Simulation summary

r²SCAN+rVV10 gives BaGeS2 [Pmc21] a nearest neighbours (Ge–S) of 2.26 Å and a nearest neighbours (Ba–S) of 3.12 Å.
r2SCAN meta-GGA gives orthorhombic Ca2Zn3Si [Fmmm, #69] a nearest neighbours (Zn–Si) of 2.48 Å and a nearest neighbours (Ca–Zn) of 3.13 Å.
r2SCAN meta-GGA gives triclinic Pt2Ag4Au3 [P-1, #2] an electrons per atom (filled shells, Pt 5d) of 9.3, a band centre from the Fermi level (filled shells, Pt 5d) of -2.32 eV, an electrons per atom (filled shells, Ag 4d) of 9.9, a band centre from the Fermi level (filled shells, Ag 4d) of -4.53 eV, an electrons per atom (filled shells, Au 5d) of 9.8 and a band centre from the Fermi level (filled shells, Au 5d) of -4.26 eV.
r²SCAN+rVV10 predicts that monoclinic Na2PuSnTe4 [P2/m, #10] has a states at Fermi level with spin-orbit coupling of 0.51 per eV per atom.